[DFT-r2SCAN] Na2CuFeF6 [P21/c] (remark: another spin order may be lower): net moment per formula unit = 4.35 μB
[r2SCAN+rVV10] KSrTiNbO6 [F-43m]: net moment per formula unit = 0.00 μB
[DFT-r2SCAN] Ti3Co4Cu [R-3m]: net moment per formula unit = 0.00 μB
[DFT-HSE06] Rb3LaCl6 [R-3c]: net moment per formula unit = 0.00 μB